Calculated properties

| crystal | symmetry | method | result |
|---|---|---|---|
| TlCdMoF7 | Cmcm | r²SCAN+U shifted to the HSE06 gap | refractive index at 589 nm (along a) 1.72; refractive index at 589 nm (along b) 1.73; refractive index at 589 nm (along c) 1.69 |
| Ba6P3Br2Cl | P-3m1 | r²SCAN+rVV10 shifted to the HSE06 gap | refractive index at 589 nm (across c) 2.69; refractive index at 589 nm (along c) 2.64 |
| Ba2Sb2S5 | Ima2 | r²SCAN+rVV10 shifted to the HSE06 gap | refractive index at 589 nm (along a) 3.41; refractive index at 589 nm (along b) 3.18; refractive index at 589 nm (along c) 3.24 |
| TlBa2BiO6 | C2/m | r²SCAN shifted to the HSE06 gap | refractive index at 589 nm (along b) 2.33; refractive index at 589 nm (at 46° from a) 2.38; refractive index at 589 nm (at 10° from c) 2.41 |
| Ba3B6O11(OH)2 | Pc | r²SCAN shifted to the HSE06 gap | refractive index at 589 nm (at 45° from c) 1.67; refractive index at 589 nm (along b) 1.68; refractive index at 589 nm (at 45° from a) 1.68 |
| NaCa2ReO6 | P21/c | r²SCAN shifted to the HSE06 gap | refractive index at 589 nm (at 8° from c) 2.21; refractive index at 589 nm (along b) 2.26; refractive index at 589 nm (nearly perpendicular to the bc plane) 2.26 |
| K2LiLuAs2 | Ibam | r²SCAN+rVV10 shifted to the HSE06 gap | refractive index at 589 nm (along a) 2.69; refractive index at 589 nm (along b) 2.60; refractive index at 589 nm (along c) 2.89 |
| CH3EuO7S | P41 | r²SCAN+rVV10 shifted to the HSE06 gap | refractive index at 589 nm (across c) 1.88; refractive index at 589 nm (along c) 1.82 |
| C8H12CdN6O4S2 | P21/c | r²SCAN+rVV10 shifted to the HSE06 gap | refractive index at 589 nm (along b) 1.65; refractive index at 589 nm (nearly perpendicular to the ab plane) 1.87; refractive index at 589 nm (at 4° from a) 1.98 |
| RbYTe2O8 | C2/c | r²SCAN shifted to the HSE06 gap | refractive index at 589 nm (along b) 1.93; refractive index at 589 nm (at 17° from c) 1.93; refractive index at 589 nm (at 56° from a) 1.96 |
| BaBiS2F | P4/nmm | r²SCAN+rVV10 shifted to the HSE06 gap | refractive index at 589 nm (across c) 4.37; refractive index at 589 nm (along c) 2.91 |
| KPd2F5 | Pnma | r²SCAN shifted to the HSE06 gap | refractive index at 589 nm (along a) 1.75; refractive index at 589 nm (along b) 1.82; refractive index at 589 nm (along c) 1.87 |
| BaCu2CdF8 | I422 | r²SCAN shifted to the HSE06 gap | refractive index at 589 nm (across c) 1.53; refractive index at 589 nm (along c) 1.55 |
| BaGeV2O8 | C2/m | r²SCAN shifted to the HSE06 gap | refractive index at 589 nm (at 5° from a) 1.95; refractive index at 589 nm (along b) 1.97; refractive index at 589 nm (nearly perpendicular to the ab plane) 2.03 |
| La3SiN4F | Pnma | r²SCAN shifted to the HSE06 gap | refractive index at 589 nm (along a) 2.60; refractive index at 589 nm (along b) 2.59; refractive index at 589 nm (along c) 2.51 |
| YBiSn2O7 | Imma | r²SCAN shifted to the HSE06 gap | refractive index at 589 nm (along a) 2.15; refractive index at 589 nm (along b) 2.18; refractive index at 589 nm (along c) 2.17 |